Crystal	Symmetry	Functional	Remark	Total spin moment [μB per formula unit]
tetradymite (Bi2Te2S)	-	r2SCAN+D4	-	0.00
Ca2P	#166	r2SCAN+rVV10	-	0.00
L10 NiFe	P4/mmm	r2SCAN-L	-	3.25
Li3Fe4CrO8	#12	r2SCAN+U	-	7.00
Pt2Co4NiAl7	#6	BEEF-vdW	another spin order may be lower	2.87
Fe2Pt2Ga	C2/m	DFT (PBEsol)	another spin order may be lower	5.62
scheelite-type CsRuO4	I41/a	DFT (r2SCAN)	-	0.00
KRu4O8	I4/m	DFT (r2SCAN)	-	0.00
Ag8Mg3Ga4MoF28	Pm	DFT (r2SCAN)	-	0.00
Ni2Cu2Al	#139	DFT (r2SCAN)	-	0.00
Cs4CuTa3F22	#2	r2SCAN+rVV10	-	0.00
InCl3	#12	optB86b-vdW	-	0.00